Simulation summary

Ba₂O₈SrV₂ (space group No. 166) was studied in r2SCAN, where its total magnetic moment equals 0.00 μB per formula unit.